GaAlSeO6 (space group P-421m)
functional: GGA-PBE
unit cell volume (Z = 2): 173.6 Å³